DFT results

Compound & Space group & Theory & Remark & Result \\
\hline
Ti2NiAg & Fm-3m, #225 & r2SCAN & - & volume of the unit cell (Z = 4) 244.5 Å³ \\
Ti2Pd2InSb & I-42d, #122 & r2SCAN & - & volume of the unit cell 470.6 Å³; number of formula units Z 4; volume per atom 19.61 Å³ \\
Sr3Ca3Nb2O8 & Fmmm, #69 & r2SCAN & - & volume of the unit cell (64 atoms) 893.1 Å³ \\
Pd8InSn2 & C2/m, #12 & HSE03 & - & volume of the unit cell (Z = 2) 361.5 Å³; volume per atom 16.43 Å³ \\
Cu2CdSiSeTe3 & Cm, #8 & r2SCAN+SOC & - & volume of the unit cell 424.8 Å³; number of formula units Z 2 \\
Ir2BiAsS2 & P2_1, #4 & HSE06 & - & volume of the unit cell (12 atoms) 213.6 Å³ \\
CoPt3Al4 & Im-3m, #229 & r2SCAN & - & volume of the unit cell 221.5 Å³; number of formula units Z 2 \\
B5O6Br3 & R-3c & HSE06 & - & volume of the unit cell (hexagonal axes) 1584 Å³; number of atoms in the cell 84 \\
gamma-titanium aluminide & P4/mmm, #123 & r2SCAN+SOC & - & volume of the unit cell (Z = 1) 32.11 Å³ \\
NbAuMg & P6_3/mmc, #194 & HISS & - & volume of the unit cell 104.5 Å³; number of atoms in the cell 6 \\
Na5(HPO4)(PO4) & Cm, #8 & r2SCAN & - & volume of the unit cell (Z = 4) 810.2 Å³ \\
TlFeS2 & C2/m, #12 & MACE-MPA-0 (machine-learned potential) & not the ground state & volume of the unit cell (16 atoms) 381.8 Å³ \\
KNaF2 & R-3m, #166 & SevenNet-0+D3(BJ) (machine-learned potential) & - & volume of the unit cell (hexagonal axes) 186.0 Å³; number of formula units Z 3; volume per atom 15.50 Å³ \\
NaInAs & C2/m, #12 & r2SCAN & - & volume of the unit cell (12 atoms) 301.5 Å³ \\
Ga6P4SbAs & Cm, #8 & GFN1-xTB (tight binding) & - & volume of the unit cell (24 atoms) 567.1 Å³ \\
MnAs2O6 & P-31m, #162 & PBE & - & volume of the unit cell (9 atoms) 97.89 Å³; volume per atom 10.88 Å³ \\
SnSi & I-4m2, #119 & SevenNet-0 (machine-learned potential) & - & volume of the unit cell 88.83 Å³; number of formula units Z 2 \\
LiAgInAlSe4 & I-4, #82 & HSE06+D3 & - & volume of the unit cell (16 atoms) 386.7 Å³; volume per atom 24.17 Å³ \\
YSc2AlN4 & Cmmm, #65 & PBE & - & volume of the unit cell 185.2 Å³; number of formula units Z 2; volume per atom 11.57 Å³ \\
CsTiSeS2 & P-1, #2 & PBEsol & - & volume of the unit cell (10 atoms) 302.7 Å³ \\
Cs2Ba2V3F12 & P-3m1, #164 & r2SCAN+U & - & volume of the unit cell 300.4 Å³; number of formula units Z 1 \\
RuP & Cmcm & PET-OMAD-S (machine-learned potential) & - & volume of the unit cell 119.5 Å³; number of formula units Z 4 \\
Mn2TiTe4 & C2/m, #12 & r2SCAN & - & volume of the unit cell (Z = 2) 364.7 Å³ \\
MgSi5 & P2_1/m, #11 & r2SCAN & - & volume of the unit cell (Z = 6) 716.8 Å³ \\
Li3Sn2Bi2 & C2/m & vdW-DF & - & volume of the unit cell 379.0 Å³; number of atoms in the cell 14 \\
Mg8IrAu7Sn8 & F-43m, #216 & r2SCAN & - & volume of the unit cell 2114 Å³; number of atoms in the cell 96 \\
Cs2GeCl3Br & I4mm, #107 & WC & - & volume of the unit cell (14 atoms) 466.0 Å³; volume per atom 33.28 Å³ \\
HfTiSe2Te2 & Pm, #6 & rVV10 & - & volume of the unit cell 161.8 Å³; number of formula units Z 1; volume per atom 26.97 Å³ \\
CrMn5 & Amm2, #38 & MACE-MPA-0 (machine-learned potential) & - & volume of the unit cell 135.4 Å³; number of formula units Z 2 \\
AlAsSe & P21/m & HSE06+D3 & - & volume of the unit cell (Z = 2) 161.4 Å³ \\
Ti5Co & P6_3/mmc, #194 & MEAM (force field) & doubtful: it relaxed to a cell whose proportions differ from the given one's by over 8% & volume of the unit cell (Z = 2) 193.4 Å³ \\
CdHgSeTe & R3m, #160 & PBE0 & - & volume of the unit cell (hexagonal axes, 12 atoms) 386.5 Å³ \\